Simulation summary

## barium iridium silicide Ba2IrSi [No. 160]
r²SCAN+rVV10 results
nearest neighbours (Ir–Si): 2.43 Å
nearest neighbours (Ba–Ir): 3.32 Å
nearest neighbours (Ba–Si): 3.32 Å

## intermetallic Ti3In2Al [No. 123]
r2SCAN results
states at the Fermi level per eV per atom of its element (Ti 3d): 0.90
states at the Fermi level per eV per atom of its element (In 5s): 0.009
states at the Fermi level per eV per atom of its element (In 5p): 0.10
states at the Fermi level per eV per atom of its element (Al 3p): 0.11

## K2AgCl4 [P4/mmm]
r²SCAN+rVV10 results
electrons per atom (filled shells, K 3p): 6.0
band centre from the valence band top (filled shells, K 3p): -12.20 eV
electrons per atom (filled shells, Ag 4d): 9.5
band centre from the valence band top (filled shells, Ag 4d): -3.75 eV
electrons per atom (filled shells, Cl 3p): 5.6
band centre from the valence band top (filled shells, Cl 3p): -2.17 eV

## intermetallic Nb5W [No. 123]
SCAN+rVV10 results
density of states within about 0.2 eV of the Fermi level: 1.144 states/eV per atom

## Nb4MnRu [Amm2]
r2SCAN results
volume: 16.0 Å³/atom

## potassium indium iodide K3In2I5 [No. 139]
PET-OMat-S (machine-learned potential) results
lowest optical phonon at the zone centre (negative if imaginary): 13.77 cm⁻¹

## Nb10Si6C [P-31m]
r2SCAN results
rms displacement along one axis at 0 K (Nb): 0.032 Å
rms displacement along one axis at 0 K (Si): 0.046 Å
rms displacement along one axis at 0 K (C): 0.053 Å

## TaVRu [P4/nmm]
r2SCAN results
theoretical band gap: 0.00 eV

## intermetallic Pt4Cu [No. 139]
MACE-MPA-0 (machine-learned potential) results
lowest optical phonon at the zone centre (negative if imaginary): 59.91 cm⁻¹

## Sc3TiCo4 [Im-3m]
r2SCAN results
share of the positive part of the expansion at 300 K that modes with a negative Grüneisen parameter cancel, by r2SCAN: 0.00 %
mean linear thermal expansion at 300 K in the full quasi-harmonic approximation by r2SCAN: 10.5 10⁻⁶/K
estimated high-temperature thermal pressure coefficient by r2SCAN: 3.55 MPa/K

## Ba2AgAu3In4 [P-4m2]
r2SCAN results
interband ε2 (3 eV): 5.6
interband ε2 (5 eV): 5.9

## B6O18Pb8Zn [No. 148], electrons in the conduction band
r²SCAN + SOC results
Seebeck coefficient at 300 K (doping 1e+18 per cm³): -679 μV/K
Seebeck coefficient at 300 K (doping 1e+19 per cm³): -481 μV/K
Seebeck coefficient at 300 K (doping 1e+20 per cm³): -283 μV/K
Seebeck coefficient at 300 K (doping 1e+21 per cm³): -90 μV/K

## film of AlB2-type ThNi2(0001) on rock-salt MgO(100)
r²SCAN+rVV10 results
remark: this method failed a lab check: work of separation
work of separation: 0.980 J/m²

## copper platinum sulfide CuPt2S4 [No. 10]
r²SCAN + SOC results
remark: The undoped crystal's own electrons and holes change the coefficient by 10 μV/K or more up to 10¹⁹ per cm³ at 600 K and up to 10²⁰ at 900 K, and the second set's often at heavier doping and lower temperature too. Those values, of which some even have their sign reversed, hang on the gap, and on giving electrons and holes the same relaxation time. r2SCAN usually makes a gap too narrow. HSE06 gives these bands a gap of 0.98 eV
undoped conductivity over relaxation time (best conducting, 300 K): 0.0033 ×10¹⁸ per Ω m s
undoped conductivity over relaxation time (best conducting, 600 K): 0.30 ×10¹⁸ per Ω m s
undoped conductivity over relaxation time (best conducting, 900 K): 2.0 ×10¹⁸ per Ω m s
undoped conductivity over relaxation time (second, 300 K): 0.0022 ×10¹⁸ per Ω m s
undoped conductivity over relaxation time (second, 600 K): 0.19 ×10¹⁸ per Ω m s
undoped conductivity over relaxation time (second, 900 K): 1.2 ×10¹⁸ per Ω m s

## B12MgSi2 [No. 62], Ga-for-Si substitution, site 4c at 0.08 0.25 0.87
r²SCAN with HSE06 band edges results
unpaired electrons (charge 0): 1
unpaired electrons (charge -1): 0.00

## intermetallic La6Co2Au [No. 71]
r2SCAN results
volume: 28.0 Å³/atom

## zinc telluride [No. 160]
HSE06 results
density: 5.521 g/cm³
mean distance to the nearest neighbour: 2.660 Å
lattice constant a: 4.339 Å
lattice constant c: 32.04 Å
mean distance from the Zn site to its 4 nearest neighbours: 2.661 Å
measured: ZnTe (zincblende, F-43m): density = 5.64 g/cm³

## SrAgAsO4 [Cmcm]
r2SCAN results
bulk over shear modulus: 3.39
longitudinal sound speed: 4.78 km/s
transverse sound speed: 2.20 km/s
mean sound speed: 2.48 km/s
Debye temperature: 298 K
minimum lattice thermal conductivity: 0.83 W/(m K)

## film of orthorhombic PdF4(100) on tetragonal CdAs2(100)
r²SCAN+rVV10 results
work of separation: 2.58 J/m²
shortest distance across: 1.82 Å
interface dipole: 5.17 eV

## intermetallic Hf2ReZn [No. 225]
r2SCAN results
density: 14.29 g/cm³
energy above competing phases: 53 meV/atom
cohesive energy: 5.77 eV/atom
states at Fermi level: 0.44 per eV per atom

## SrAt2 [P-3m1], at 300 K
r²SCAN+rVV10 results
lattice thermal conductivity within one 100 nm grain (a): 0.91 W/(m K)
lattice thermal conductivity within one 100 nm grain (b): 0.91 W/(m K)
lattice thermal conductivity within one 100 nm grain (c): 0.34 W/(m K)

## potassium zinc fluoride K3Zn2F9 [No. 164]
r2SCAN results
mean Bader basin volume (K): 18.1 Å³
mean Bader basin volume (Zn): 7.3 Å³
mean Bader basin volume (F): 14.4 Å³

## Sr4CaAl9 [R-3m]
r2SCAN results
absorption of a small sphere in water (400 to 700 nm): 14 μm²/μm³
absorption of a small sphere in water (700 to 1350 nm): 5.6 μm²/μm³

## intermetallic Sr2NiPd4Sn3 [No. 115]
r2SCAN results
energy of formation: -0.58 eV/atom

## cubic BaSnO3(100)/orthorhombic Rb2P3(111) junction
r²SCAN+rVV10 with HSE06 band edges results
valence offset (film less substrate): -2.38 eV
conduction offset (film less substrate): -1.15 eV

## O6S2Sn [No. 164]
HSE06+BSE results
binding energy of the lowest direct exciton: 1.389 eV
energy of the lowest bright exciton: 3.699 eV
onset of strong absorption (10 per μm): 3.516 eV
reflectance at 589 nm: 9.758 %
refractive index at 589 nm: 1.909

## rock-salt mercuric telluride (100) surface, top layer HgTe, then HgTe
r²SCAN+rVV10 results
work function: 5.01 eV
measured: HgTe (F-43m): work function = 5.9 eV

## ordered Ca2Au2As0.5P0.5Bi [No. 156]
SevenNet-0 (machine-learned potential) results
elastic constant C44: 19.19 GPa
Poisson's ratio (Hill average): 0.394
longitudinal speed of sound in a polycrystal: 2.644 km/s
transverse speed of sound in a polycrystal: 1.104 km/s
elastic Debye temperature: 128.3 K

## film of orthorhombic ScAlN2(100) on fcc Au(111)
r²SCAN+rVV10 results
remark: carriers leaked into the film; an idealized interface; this method failed its lab check
inverse interface capacitance with relaxed ions: -0.2 m²/F
added equivalent oxide thickness with relaxed ions: -0.1 Å

## Al2Fe2Ir2NiTi [No. 115]
SevenNet-l3i5 (machine-learned potential) results
remark: not the ground state
volume: 13.0 Å³/atom

## AgCuCdSnSeS3 [P1]
PET-OMat-S (machine-learned potential) results
transverse speed of sound in a polycrystal: 1.936 km/s
elastic Debye temperature: 223.8 K

## Al3CoIrNiZr3 [No. 174]
PET-OMat-S (machine-learned potential) results
elastic constant C44: 95.28 GPa
Poisson's ratio (Hill average): 0.308
longitudinal speed of sound in a polycrystal: 5.488 km/s
transverse speed of sound in a polycrystal: 2.889 km/s
elastic Debye temperature: 378.7 K